Q: What does DFT-r2SCAN give for CaNb2O6 [C2/m]?
A: The elastic constant C11 is 161 GPa, the elastic constant C12 is 81.8 GPa, the elastic constant C13 is 73.2 GPa, the elastic constant C22 is 253 GPa, the elastic constant C23 is 52.9 GPa and the elastic constant C33 is 130 GPa.

Task: estimate the DFT-r2SCAN result for Ba1 La1 Zn2 [P4/mmm].
Answer: volume-normalised absorption cross-section of a small spherical particle in water over 400–700 nm 27 μm²/μm³ and volume-normalised absorption cross-section of a small spherical particle in water over 700–1350 nm 6.7 μm²/μm³

Q: What does DFT-PBEsol give for B2 CoFe [Pm-3m]?
A: The density of states within about 0.2 eV of the Fermi energy is 0.784 states/eV per atom, the average vF is 3.761 10⁵ m/s, the DOS spin polarization near EF is -60.27 % and the largest local spin magnetic moment μ_spin is 2.742 Bohr magnetons.
As measured, it has an ordered moment of 2.8 μB (for Fe, ordered alloy, approximate, neutron diffraction and magnetization).

Q: What does DFT-r2SCAN give for Ir1 O6 Sr2 Yb1 [P2₁/c]?
A: The electron occupation of the 5d subshell per ytterbium atom is 1.3, the centroid of the occupied Yb 5d PDOS (EF = 0) is -3.95 eV, the electron occupation of the 4f subshell per ytterbium atom is 13.1, the centroid of the occupied Yb 4f PDOS (EF = 0) is -1.62 eV, the electron occupation of the 5d subshell per iridium atom is 6.3 and the centroid of the occupied Ir 5d PDOS (EF = 0) is -4.74 eV.

Q: What does DFT-r2SCAN give for Au6 Ge4 Sr1 [I4̄2m]?
A: The interband imaginary permittivity ε″ at 0.5 eV is 89, the interband imaginary permittivity ε″ at 0.75 eV is 99, the interband imaginary permittivity ε″ at 1 eV is 54, the interband imaginary permittivity ε″ at 1.25 eV is 38, the interband imaginary permittivity ε″ at 1.5 eV is 28 and the interband imaginary permittivity ε″ at 2 eV is 19.

Q: What does r²SCAN+rVV10 give for Ag1 In3 P2 Se2 [P4̄m2]?
A: The elongation of the equilibrium morphology is 1, the equilibrium crystal shape (ECS) flatness is 2.23, the surface area fraction of the dominant form on the equilibrium crystal shape is 41 %, the Wulff-averaged surface energy is 0.56 J/m^2 and the formation energy at a particle size of 5 nm is -0.289 eV atom⁻¹.

Task: estimate the r²SCAN with HSE06's shift result for (Ga₂O₃)₀.₉₄(In₂O₃)₀.₀₆ glass (remark: a learned potential made the glass).
Answer: optical constant n at 633 nm 1.897

Task: estimate the r²SCAN+rVV10 with HSE06 band edges result for N on S's site in HfSnS3 [Pnma] (site 4c at 0.01 0.25 0.89).
Answer: (0/−) level relative to the valence band maximum 0.02 eV and (0/−) level's depth below the conduction band minimum 1.65 eV

Q: What does r²SCAN with HSE06 band edges give for the Sc₅Si₃/GaP(110) interface (remark: this method failed its lab check)?
A: The Schottky barrier Φn is 1.03 eV and the Schottky barrier Φp is 1.21 eV.

Q: What does r²SCAN+rVV10 give for Au3 Bi2 Sb2 [C2/m]?
A: The density of states at the Fermi energy is 0.38 per eV per atom.

Task: estimate the PET-MAD-S 1.6 (machine-learned potential) result for Ag1 Au1 La2 [R3m].
Answer: lowest zone-center optical phonon frequency (negative if imaginary) 72.14 cm-1

Task: estimate the DFT-r2SCAN result for Co1 Ga4 Ti5 [P4/mmm].
Answer: Ti 3d partial density of states at the Fermi level per eV per Ti atom 0.99, Co 3d partial density of states at the Fermi level per eV per Co atom 0.32, Ga 4s partial density of states at the Fermi level per eV per Ga atom 0.013 and Ga 4p partial density of states at the Fermi level per eV per Ga atom 0.11